According to HSE06, a nitrogen-for-sulfur substitution in ordered ZnSe0.5S0.5 in R3m has an acceptor ionization energy (0/-1) of 0.10 eV and an E_CBM - E(0/-1) of 2.51 eV. According to r2SCAN with spin–orbit coupling, p-type conduction in CsSH in I4/m has a 900 K Seebeck coefficient when doped to 1e+18 carriers per cubic centimeter of 830 μV/K, a 900 K Seebeck coefficient when doped to 1e+19 carriers per cubic centimeter of 632 μV/K, a 900 K Seebeck coefficient when doped to 1e+20 carriers per cubic centimeter of 435 μV/K and a 900 K Seebeck coefficient when doped to 1e+21 carriers per cubic centimeter of 246 μV/K.